[r2SCAN] Sr2PdCu4Si3 [P-4m2, #115]: energy above hull = 114 meV/atom, cohesive energy = 4.06 eV/atom, states at Fermi level = 0.40 per eV per atom, unenhanced Sommerfeld coefficient = 9.3 mJ/(mol K²), density = 5.88 g/cm³
[r2SCAN] ordered Hf2In0.5Al0.5C [P-6m2, #187]: energy above hull = 26 meV/atom, cohesive energy = 6.63 eV/atom, states at Fermi level = 0.25 per eV per atom, unenhanced Sommerfeld coefficient = 2.32 mJ/(mol K²), density = 10.7 g/cm³, formation energy with spin-orbit coupling = -0.797 eV/atom
[r2SCAN] Mg4BiSbN [Cmcm, #63]: energy above hull = 90 meV/atom, cohesive energy = 2.88 eV/atom, states at Fermi level = 0.39 per eV per atom, unenhanced Sommerfeld coefficient = 6.44 mJ/(mol K²), density = 5.29 g/cm³, formation energy with spin-orbit coupling = -0.538 eV/atom
[PBEsol+DMFT] ThCr2Si2-type SrCo2Si2: electronic heat capacity coefficient γ = 5.580 mJ/(mol K²)
[PBEsol] ordered Sc0.8Ga0.2N [Immm, #71]: lowest optical phonon at the zone centre (negative if imaginary) = 87.38 cm⁻¹, mean linear thermal expansion coefficient at 300 K = 9.862 10⁻⁶/K, mean Grüneisen parameter at 300 K = 2.144, heat capacity at constant pressure at 300 K = 39.22 J/(mol K), entropy at 298.15 K = 34.48 J/(mol K)
[PBEsol+DMFT] HfV2C2 [R-3m, #166]: electronic heat capacity coefficient γ = 6.145 mJ/(mol K²)
[r2SCAN] Ag6Ga2Al3 [R-3m, #166]: energy above hull = 54 meV/atom, cohesive energy = 3.05 eV/atom, states at Fermi level = 0.30 per eV per atom, unenhanced Sommerfeld coefficient = 7.7 mJ/(mol K²), density = 7.85 g/cm³
[a learned potential, quasi-harmonic to first order, at constant pressure, without any electrons' part, on a structure that the potential relaxed and DFT didn't] Li3Au2In3 [R3m]: heat capacity at constant pressure at 300 K by a learned potential = 193.6 J/(mol K)